Simulation summary

Q: What does r²SCAN give for NbTiSc<sub>2</sub>N<sub>4</sub> (space group No. 10) (remark: metallic, and in good metals electrons carry most of the heat)?
A: The bulk-to-shear modulus ratio is 1.47, the v<sub>l</sub> is 9.44 km s⁻¹, the transverse speed of sound is 5.64 km s⁻¹, the Debye-averaged speed of sound is 6.24 km s⁻¹, the characteristic Debye temperature Θ is 846 K and the minimum lattice thermal conductivity κ<sub>min</sub> is 2.4 W m⁻¹ K⁻¹.

Q: What does r²SCAN give for GdCa<sub>4</sub>Se<sub>5</sub> (space group No. 139)?
A: The Λ at κ<sub>cum</sub>/κ<sub>L</sub> = 0.5 (r2SCAN phonon BTE, 300 K) is 44.1 nm and the four-phonon scattering fraction for heat-carrying modes at room temperature from the Boltzmann transport equation with r2SCAN is 11.7 %.

Q: What does r²SCAN give for CrAlLa<sub>3</sub>S<sub>7</sub> (space group No. 4)?
A: The formation energy per atom is -2.0 eV atom⁻¹.

Q: What does HSE06 give for Br<sub>Se</sub> in Mg<sub>3</sub>Se<sub>2</sub>S (space group No. 9) (4a position with (x, y, z) = (0.38, 0.08, 0.13))?
A: The (+1/0) level relative to the valence band maximum is 3.77 eV and the (+1/0) level's depth below the conduction band minimum is 0.08 eV.

Task: estimate the r²SCAN result for Pt2HfSn (space group Cmcm).
Answer: principal component of the electric field gradient at the tin site 12.9 ×10²¹ V/m² and η of the EFG at Sn 0.80

Q: What does r²SCAN give for AgIr<sub>3</sub>Ca<sub>2</sub>Ge<sub>4</sub> (space group No. 115)?
A: The volume is 19 Å³ per atom.

Task: estimate the r²SCAN result for Fe<sub>2</sub>MoP<sub>12</sub> (space group No. 60).
Answer: ΔE<sub>hull</sub> 3 meV atom⁻¹, cohesive energy of the solid 4.07 eV atom⁻¹ and mass per unit volume 4.45 g cm⁻³

Q: What does r²SCAN with HSE06 band edges give for Al<sub>Hf</sub> in Hf<sub>2</sub>ON<sub>2</sub> (space group No. 1) (1a position with (x, y, z) = (0.3, 0.04, 0.75)) (remark: further charges may be stable)?
A: The (0/-1) level relative to the valence band maximum is 0.44 eV and the (0/-1) level's depth below the conduction band minimum is 2.72 eV.